Simulation summary

compound  space group  functional  result
AgSn2  Fm-3m  PBE  average volume per atom 27 A^3/atom
LaRhAs  P63/mmc  r2SCAN  formation energy -1.3 eV/atom